First-principles data

Al1 Ga1 Mg1 Te4 [I-4] by r²SCAN+rVV10 => percent change of axes for 1 percent of volume (a) 0.38, percent change of axes for 1 percent of volume (c) 0.23
Ge3 Ta5 [I4/mcm] by r2SCAN meta-GGA => percent change of axes for 1 percent of volume (a) 0.32, percent change of axes for 1 percent of volume (c) 0.36
Bi2 Te1 [P-3m1] by r²SCAN+rVV10 => percent change of axes for 1 percent of volume (a) 0.17, percent change of axes for 1 percent of volume (c) 0.65
Al4 Mg1 O7 [C2/c] by r2SCAN meta-GGA => percent change of axes for 1 percent of volume (a) 0.39, percent change of axes for 1 percent of volume (b) 0.30, percent change of axes for 1 percent of volume (c) 0.30
Y2Si2O7 [P21/m] by r2SCAN meta-GGA => percent change of axes for 1 percent of volume (a) 0.38, percent change of axes for 1 percent of volume (b) 0.26, percent change of axes for 1 percent of volume (c) 0.31
Ag1 B6 Ba7 O18 [P-1] by r2SCAN meta-GGA => percent change of axes for 1 percent of volume (a) 0.32, percent change of axes for 1 percent of volume (b) 0.35, percent change of axes for 1 percent of volume (c) 0.49
η-AuSn4 [Ccce] by r2SCAN meta-GGA => percent change of axes for 1 percent of volume (a) 0.32, percent change of axes for 1 percent of volume (b) 0.34, percent change of axes for 1 percent of volume (c) 0.34
hexagonal ε-NbN by r2SCAN meta-GGA => percent change of axes for 1 percent of volume (a) 0.45, percent change of axes for 1 percent of volume (c) 0.11
Ag2 F6 Se1 [C2/m] by r2SCAN meta-GGA => percent change of axes for 1 percent of volume (a) 0.49, percent change of axes for 1 percent of volume (b) 0.29, percent change of axes for 1 percent of volume (c) 0.58
As1 Bi3 S3 [P21/m] by r²SCAN+rVV10 => percent change of axes for 1 percent of volume (a) 0.51, percent change of axes for 1 percent of volume (b) 0.08, percent change of axes for 1 percent of volume (c) 0.41
CuAu-ordered GaAlAs2 [P-4m2] by r2SCAN meta-GGA => percent change of axes for 1 percent of volume (a) 0.34, percent change of axes for 1 percent of volume (c) 0.33
Ge1 Hf1 Ru1 [P-62m] by r2SCAN meta-GGA => percent change of axes for 1 percent of volume (a) 0.32, percent change of axes for 1 percent of volume (c) 0.37
Se2 Sn1 Sr1 [Cm] by r²SCAN+rVV10 => percent change of axes for 1 percent of volume (a) 0.36, percent change of axes for 1 percent of volume (b) 0.28, percent change of axes for 1 percent of volume (c) 0.36
Bi1 O6 Ru1 Ti1 [P312] by r2SCAN meta-GGA => percent change of axes for 1 percent of volume (a) 0.21, percent change of axes for 1 percent of volume (c) 0.59
Co1 Ni8 [I4/mmm] by r2SCAN meta-GGA => percent change of axes for 1 percent of volume (a) 0.32, percent change of axes for 1 percent of volume (c) 0.35
farringtonite-type Co3(PO4)2 [P21/c] by r²SCAN+U => percent change of axes for 1 percent of volume (a) 0.06, percent change of axes for 1 percent of volume (b) 0.33, percent change of axes for 1 percent of volume (c) 0.34
Lu2 O6 Sr3 [I4/mmm] by r2SCAN meta-GGA => percent change of axes for 1 percent of volume (a) 0.29, percent change of axes for 1 percent of volume (c) 0.41
ordered W0.5Mo0.5S2 [P-6m2] by r²SCAN+rVV10 => percent change of axes for 1 percent of volume (a) 0.10, percent change of axes for 1 percent of volume (c) 0.80
tetragonal WSi2 by r2SCAN meta-GGA => percent change of axes for 1 percent of volume (a) 0.36, percent change of axes for 1 percent of volume (c) 0.28
Ba4 Mg1 N6 Si2 [Fddd] by r2SCAN meta-GGA => percent change of axes for 1 percent of volume (a) 0.26, percent change of axes for 1 percent of volume (b) 0.46, percent change of axes for 1 percent of volume (c) 0.28
WCo3 [Pmmn] by r2SCAN meta-GGA => percent change of axes for 1 percent of volume (a) 0.38, percent change of axes for 1 percent of volume (b) 0.32, percent change of axes for 1 percent of volume (c) 0.30
Lu2 O2 S1 [P-3m1] by r2SCAN meta-GGA => percent change of axes for 1 percent of volume (a) 0.32, percent change of axes for 1 percent of volume (c) 0.35
β-Nb2C by r2SCAN meta-GGA => percent change of axes for 1 percent of volume (a) 0.33, percent change of axes for 1 percent of volume (c) 0.34
NiAs-type CoSb [P63/mmc] by r2SCAN meta-GGA => percent change of axes for 1 percent of volume (a) 0.37, percent change of axes for 1 percent of volume (c) 0.27